Computed values

We ran DFT (r2SCAN) on intermetallic Ni2PtCu5 (I4/mmm) and found that its Curie Weiss temperature is 58 K.
When Y12Ni6Sb (yttrium nickel antimonide) (Im-3) is calculated with DFT (r2SCAN), the Curie Weiss temperature is 2.7 K.
When MnGa2Cl8 (Pc) is calculated with r2SCAN+U+rVV10, the Curie Weiss temperature is -0.94 K.
When alpha-FeSO4 (Cmcm) is calculated with r2SCAN+U, the Curie Weiss temperature is -31 K. Measurements on it find a Curie-Weiss temperature of -30.5 K (orthorhombic).
We ran r2SCAN+U on CrF3 (Fd-3m) and found that its Curie Weiss temperature is -42 K. In the lab, CrF3 (R-3c) shows a Curie-Weiss temperature of -124 K.
When CaIrSiO6 (P-31c) is calculated with DFT (r2SCAN), the Curie Weiss temperature is -431 K.